Within r²SCAN, Re3U5C8 (P4/mbm) is found to have a volume magnetization μ0M of 0.092 T and a spin polarization P at the Fermi energy of 19 %.